DFT results

We ran PET-OMat corrected by r2SCAN, by classical dynamics at 300 K on cubic Rb3KLi2Fe2F12 (Pn-3m) (temperature: 800) and found that its linear thermal expansion coefficient at 300 K from molecular dynamics with a DFT-corrected potential is 41.7 10⁻⁶/K.